Computed values

[SOGGA] (101)-oriented Sc2Sb surface (P4/nmm), t_film = 14.7 Å: density of states N(E) averaged over approximately EF ± 0.2 eV = 1.280 states/eV per atom
[LDA] MgYPdRh (F-43m), on the lattice of MgYPdAu (remark: doubtful: the average over energy may be far from the value at the Fermi level itself, and can even change the other way): density of states N(E) averaged over approximately EF ± 0.2 eV = 0.480 states/eV per atom
[r2SCAN] Ba6Zn5Ga (Cmmm): mean Bader charge on barium atoms = 1.05 e, mean Bader charge on zinc atoms = -1.00 e, mean Bader charge on gallium atoms = -1.30 e
[HSE06] LiNbO3-type lithium tantalate, Ta interstitial: zero-phonon line (ZPL) for hole capture at q = +4 = 4.11 eV, luminescence band width at room temperature for capture of a hole by the defect with charge +4 = 0.69 eV